Ga3AsP2O12 (C2) | PBEsol | volume of the unit cell (36 atoms): 477.4 Å³
SrZrO3 (Cmcm) | PBE | volume of the unit cell: 570.2 Å³ | number of atoms in the cell: 40 | volume per atom: 14.25 Å³
SnGe3C6 (I-4m2) | TPSS | volume of the unit cell: 236.6 Å³ | number of formula units Z: 2
CsSnSbF6 (P3) | r²SCAN | volume of the unit cell: 185.1 Å³ | number of atoms in the cell: 9
arsenic trisulfide (As2S3) (Cm) | vdW-DF-cx | volume of the unit cell (10 atoms): 224.6 Å³
CoAgSiGe (Pmc21) | PBEsol | volume of the unit cell (Z = 2): 116.0 Å³ | volume per atom: 14.50 Å³
Ca5N3 (C2/m) | r2SCAN+rVV10 | volume of the unit cell: 335.0 Å³ | number of atoms in the cell: 16
CoTaTe2 (P21/c) | r2SCAN+rVV10 | volume of the unit cell (Z = 4): 365.1 Å³ | volume per atom: 22.82 Å³